potassium gold selenide (KAuSe2) (P4/mbm, tetragonal) by r2SCAN+rVV10 -> cell volume (8 atoms) 215.0 Å³
Ga2TeSe4 (I4/m, tetragonal) by HSEsol -> cell volume 356.7 Å³, number of atoms in the cell 14
TiSe (P-6m2) by DFT-LDA -> cell volume 32.15 Å³, number of atoms in the cell 2
2H-NiBaO3 (P63/mmc, hexagonal) by r2SCAN meta-GGA -> cell volume (Z = 2) 132.1 Å³